First-principles data

r2SCAN+rVV10 run on cesium potassium palladium oxide CsK2PdO2 [Pnnm] finished: m*h,a = 7.1 mₑ, hole effective mass along c = 12 mₑ, effective mass of holes in the b direction = 28 mₑ
r2SCAN+rVV10 run on C12H10Cl2N2O2 [P-1] finished: effective mass of holes at 9° to the b-axis = 2.9 mₑ, mh at 27° to the (100) plane normal = 13 mₑ, effective mass of holes in a direction inclined at 14° to [10−1] = 33 mₑ
r2SCAN+rVV10 run on C2HN3PbS [Pbca] finished: m*h,a = 0.46 mₑ, hole effective mass along c = 0.50 mₑ, effective mass of holes in the b direction = 11 mₑ
r2SCAN meta-GGA run on Li2SeO4·H2O [P21] finished: effective mass of holes in a direction inclined at 5° to [101] = 13 mₑ, effective mass of holes in the b direction = 26 mₑ
r2SCAN meta-GGA run on thallium aluminum plutonium oxide Tl2AlPu3O12 [C2/m] finished: hole effective mass at 23° from the normal to the ab plane = 18 mₑ, effective mass of holes in the b direction = 26 mₑ
r2SCAN+U run on FrZnVP6O18 [P1] finished: hole mass 5° off the a-axis = 9.1 mₑ
r2SCAN+U run on KNaVO3 [C2/c] finished: effective mass of holes in a direction inclined at 7° to [10−1] = 3.3 mₑ, effective mass of holes in a direction inclined at 4° to [101] = 6.5 mₑ
r2SCAN+U run on iron(III) tantalate (FeTaO4) [C2/m] finished: effective mass of holes in the b direction = 3.3 mₑ, hole effective mass at 3° from the c axis = 3.4 mₑ, mh at 3° to the (100) plane normal = 37 mₑ
r2SCAN meta-GGA run on manganese rhodium sulfide Mn2RhS4 [P4122] finished: in-plane (ab) hole effective mass = 4.8 mₑ, hole effective mass along c = 9.9 mₑ
r2SCAN+rVV10 run on AsBa4I2N [P2/m] finished: effective mass of holes in the b direction = 3.1 mₑ, hole mass 5° off the a-axis = 4.1 mₑ, hole effective mass at 5° from the normal to the ab plane = 11 mₑ
r2SCAN meta-GGA run on copper platinum iridium sulfide CuPtIrS4 [Imma] finished: effective mass of holes in the b direction = 0.91 mₑ, hole effective mass along c = 0.96 mₑ, m*h,a = 2.5 mₑ
r2SCAN meta-GGA run on Nb2O13Te4 [P-1] finished: effective mass of holes normal to the (100) plane = 5.4 mₑ, effective hole mass mh parallel to [011] = 17 mₑ
r2SCAN+rVV10 run on C16H30CrO4P2 [P-1] finished: hole effective mass at 19° from the normal to the ab plane = 27 mₑ
r2SCAN+rVV10 run on OsBr3Cl2 [P-1] finished: effective hole mass mh parallel to [10−1] = 0.78 mₑ, hole effective mass at 12° from the normal to the ac plane = 7.5 mₑ, effective mass of holes in a direction inclined at 17° to [111] = 35 mₑ
r2SCAN meta-GGA run on MgO6PaSb [P-31c] finished: in-plane (ab) hole effective mass = 2.4 mₑ, hole effective mass along c = 1.6 mₑ
r2SCAN+rVV10 run on SeS [P1] finished: effective mass of holes in a direction inclined at 5° to [011] = 0.35 mₑ, hole mass 15° off the a-axis = 0.64 mₑ, hole effective mass at 18° from the normal to the ac plane = 1.7 mₑ
r2SCAN+rVV10 run on C13H15N3S [Cc] finished: effective mass of holes in a direction inclined at 3° to [101] = 15 mₑ, effective mass of holes in the b direction = 22 mₑ
r2SCAN+rVV10 run on Br2ClTl3 [Immm] finished: effective mass of holes in the b direction = 0.41 mₑ, m*h,a = 0.45 mₑ, hole effective mass along c = 0.47 mₑ
r2SCAN+U run on barium strontium iron oxide Ba2SrFe2O6 [I4/mmm] finished: in-plane (ab) hole effective mass = 0.85 mₑ
r2SCAN+rVV10 run on barium bismuth nitride Ba3BiN2 [Cmcm] finished: hole effective mass along c = 0.55 mₑ, effective mass of holes in the b direction = 9.9 mₑ, m*h,a = 15 mₑ
r2SCAN meta-GGA run on Sb4O7 [P-1] finished: effective mass of holes in a direction inclined at 11° to [1−11] = 1.9 mₑ, effective mass of holes in a direction inclined at 13° to [11−1] = 2.7 mₑ, effective mass of holes in a direction inclined at 9° to [011] = 3.9 mₑ
r2SCAN+rVV10 run on barium calcium cadmium bromide BaCa2CdBr8 [P2/m] finished: effective mass of holes in a direction inclined at 6° to [101] = 2.8 mₑ, effective mass of holes in the b direction = 11 mₑ, effective mass of holes in a direction inclined at 9° to [10−1] = 12 mₑ
r2SCAN+rVV10 run on potassium cerium samarium sulfide K3CeSm3S8 [R-3m] finished: in-plane (ab) hole effective mass = 1.1 mₑ, hole effective mass along c = 8.7 mₑ
r2SCAN+rVV10 run on hexagonal lithium iodide finished: in-plane (ab) hole effective mass = 2.3 mₑ, hole effective mass along c = 1.5 mₑ